{"compound": "CaC₂", "space_group": "#205", "method": "PBE", "volume of the unit cell [Å³]": 200.5, "number of formula units Z": 4, "volume per atom [Å³]": 16.71}
{"compound": "Li2ZrN2", "space_group": "P-3m1", "method": "HSE06", "cell volume [Å³]": 50.00, "number of formula units Z": 1}